compound; symmetry; method; density of states at the Fermi level [per eV per atom]
Ag4Al7; C2/m; r²SCAN; 0.30